First-principles data

tetragonal ZrRu2SiGe (I4mm) | DFT (r2SCAN) | unit cell volume (Z = 2) 160.3 Å³
tetragonal CdSb2O4 (P4_2/mbc) | DFT (r2SCAN) | unit cell volume (28 atoms) 499.5 Å³ | volume per atom 17.84 Å³
trigonal GePb10C (P3m1) | rVV10 | unit cell volume (Z = 1) 460.2 Å³ | volume per atom 38.35 Å³
monoclinic Co6Cu (C2/m) | DFT (PBEsol) | unit cell volume (Z = 2) 147.5 Å³